DFT results

Crystal	Space group	Case	Theory	Remark	Result
beta-Sn	-	+1.5% uniaxial strain along [100]	HSE06	-	lowest ω_opt(Γ) (< 0 if imaginary) 45.14 cm⁻¹
PtFeW2	P4/mmm	-	r²SCAN	-	⟨V_Bader⟩(W) 14.5 Å³; ⟨V_Bader⟩(Fe) 10.9 Å³; ⟨V_Bader⟩(Pt) 18.4 Å³
Pb2CaTe3(010) surface	Immm	9.6 Å film	r²SCAN	-	VBM depth below vacuum 4.68 eV
Pd5Cu2Sb	I4/mmm	-	r²SCAN	-	closest Pd–Cu contact distance 2.59 Å; NN Pd–Pd separation 2.80 Å; closest Pd–Sb contact distance 2.80 Å
In2RhCa3	C2/c	-	r²SCAN	-	ΔHf -0.48 eV atom⁻¹
Ta3Zr2Ge4	P2_1/c	-	r²SCAN	-	Vzz(Zr) 3.11 ×10²¹ V/m²; EFG asymmetry (Zr) 0.37; magnitude of the Zr quadrupole coupling constant 13.3 MHz; max. NQR freq. (Zr) 3.87 MHz
PdTbSb2	P4/nmm	-	r²SCAN	-	Drude plasma frequency 4.50 eV; rms band velocity at the Fermi level 5.79 ×10⁵ m/s; ρ0λ product 15.4 ×10⁻¹⁶ Ω m²; smallest intraband plasma frequency 2.92 eV; maximum plasma frequency 5.11 eV; best-axis ρλ 12.1 ×10⁻¹⁶ Ω m²
C6H8Cl2N2O2Zn	Pc	free holes	HSE06 + spin-orbit coupling	The holes are so heavy that they may hop rather than move in bands, which the calculation assumes	thermopower at 600 K for a doping level of 1e+18 cm⁻³ 770 μV/K; thermopower at 600 K for a doping level of 1e+19 cm⁻³ 571 μV/K; thermopower at 600 K for a doping level of 1e+20 cm⁻³ 372 μV/K; thermopower at 600 K for a doping level of 1e+21 cm⁻³ 167 μV/K
TlCuZrTe2S	Cmcm	-	HSE06	-	theoretical minimum vertical gap between the valence and conduction bands 0.31 eV; theoretical E_gap with SO coupling 0.22 eV; theoretical direct band gap with SOC 0.22 eV
Rh3Mn2In	P4/mmm	+0.8% uniaxial strain along [001]	EV93	-	magnetic moment 1.39 μB/atom
CaZnSSe	Pmm2	-	PBEsol	-	lowest ω_opt(Γ) (< 0 if imaginary) 57.57 cm⁻¹; average ε∞ 5.321; isotropically averaged refractive index n(λ → ∞) 2.307
SnLiI3	Cmc2_1	-	r2SCAN+rVV10	elastically unstable	C44 -0.7 GPa; C55 5.2 GPa; C66 2.3 GPa
Zn2SrBaF8	I-4	free holes	r2SCAN + spin-orbit coupling	The holes are so heavy that they may hop rather than move in bands, which the calculation assumes	thermopower at room temperature for a doping level of 1e+18 cm⁻³ 670 μV/K; thermopower at room temperature for a doping level of 1e+19 cm⁻³ 472 μV/K; thermopower at room temperature for a doping level of 1e+20 cm⁻³ 278 μV/K; thermopower at room temperature for a doping level of 1e+21 cm⁻³ 107 μV/K
Ir4CoLa2P3	P-4m2	-	r²SCAN	metallic, and in good metals electrons carry most of the heat	ratio of bulk modulus to shear modulus 2.14; longitudinal wave speed cL 5.09 km s⁻¹; shear-wave speed cs 2.73 km s⁻¹; average acoustic velocity 3.05 km s⁻¹; Debye temperature 353 K; κph,min 0.89 W/(m K)
FeMnV2	P4/mmm	-	r²SCAN	-	unscreened Drude plasma energy 4.93 eV; lowest plasmon energy ħω_pl 15.62 eV; opaque-surface solar absorptance α_sol 44 %; daylight transmittance of a 10 nm film 23 %; width of the energy range where the principal components of Re ε differ in sign 0.00 eV; average imaginary part of the interband relative permittivity (800–2500 nm) 31
Cu3NdBa2O6	P4/mmm	-	r²SCAN	-	bulk modulus B0 104 GPa